Simulation summary

PET-OMat-S (machine-learned potential) gives SnS2 (I-42d) a volume of the conventional unit cell of 371.0 Å³ and a number of formula units Z of 4. GGA-PBEsol gives SnC (tin carbide) (P3m1, no. 156) a volume of the conventional unit cell (Z = 3) of 95.93 Å³.